{"compound": "BeInAlTe4", "space_group": "I-4, tetragonal", "method": "HSE06", "magnetic moment per formula unit [μB]": 0.00}
{"compound": "CuIn3P2S2", "space_group": "P-4m2, tetragonal", "method": "r²SCAN", "total magnetic moment [μB per formula unit]": 0.00}
{"compound": "KNa2UF6", "space_group": "R3, rhombohedral", "method": "r2SCAN+U", "net magnetic moment [μB/formula unit]": 3.0}
{"compound": "BiMnRuO6", "space_group": "P-31c, trigonal", "method": "r²SCAN", "total spin moment per formula unit [μB]": 0.00}
{"compound": "NiFeOS", "space_group": "R3m, rhombohedral", "method": "LDA", "remark": "doubtful; another spin order may be lower", "magnetic moment per formula unit [μB]": 2.34}
{"compound": "Hf2BeAl3", "space_group": "R-3m, rhombohedral", "method": "r²SCAN", "magnetic moment per formula unit [μB]": 0.00}
{"compound": "Fe2SN3", "space_group": "Pm, monoclinic", "method": "PBEsol", "remark": "another spin order may be lower", "net moment per formula unit [μB]": 0.65}
{"compound": "KNaThIn2Pb3", "space_group": "Pmm2, orthorhombic", "method": "r²SCAN", "magnetic moment per formula unit [μB]": 0.00}